Simulation summary

Task: estimate the LDA result for anatase-type SnO2 (I41/amd).
Answer: unit cell volume (12 atoms) 161.6 Å³

Q: What does PBEsol give for PdYLiSi (F-43m)?
A: The unit cell volume (16 atoms) is 259.6 Å³.

Q: What does r²SCAN give for MnYNaO4 (Pbcm)?
A: The unit cell volume (28 atoms) is 326.8 Å³.

Q: What does r2SCAN+U give for indium manganite (MnInO3) (Pnma)?
A: The unit cell volume (Z = 4) is 217.2 Å³.

Task: estimate the r²SCAN result for In2PdBaGe (I4mm).
Answer: unit cell volume 250.1 Å³ and number of formula units Z 2

Task: estimate the r2SCAN+U result for CoCu2SiO5 (C2/c).
Answer: unit cell volume (36 atoms) 381.2 Å³

Q: What does SCAN give for elemental rhodium (Rh) (Fm-3m)?
A: The unit cell volume (4 atoms) is 54.26 Å³.

Task: estimate the r2SCAN+rVV10 result for ZnCu2Zr (Fm-3m).
Answer: unit cell volume 231.0 Å³ and number of formula units Z 4

Q: What does r²SCAN give for Ba3Lu4O9 (R32)?
A: The unit cell volume (hexagonal axes, 48 atoms) is 775.7 Å³.

Q: What does r²SCAN give for CuAuS (Cmcm)?
A: The unit cell volume is 247.1 Å³ and the number of formula units Z is 4.

Q: What does PBE give for L12 uranium trialuminide?
A: The unit cell volume is 78.04 Å³ and the number of formula units Z is 1.

Task: estimate the r²SCAN result for Ga2Mg5Sr (Immm).
Answer: unit cell volume (16 atoms) 384.2 Å³

Q: What does HSEsol give for LiMg2Al2PTe4 (P21)?
A: The unit cell volume (20 atoms) is 566.0 Å³ and the volume per atom is 28.30 Å³.

Q: What does PBEsol give for BiSnAs3S7 (Cm)?
A: The unit cell volume (24 atoms) is 523.2 Å³.

Task: estimate the r²SCAN result for Al3CuO6 (Cm).
Answer: unit cell volume 192.4 Å³ and number of formula units Z 2

Task: estimate the HSE06 result for CrRbSe2 (R3m).
Answer: unit cell volume (hexagonal axes) 298.6 Å³, number of atoms in the cell 12 and volume per atom 24.88 Å³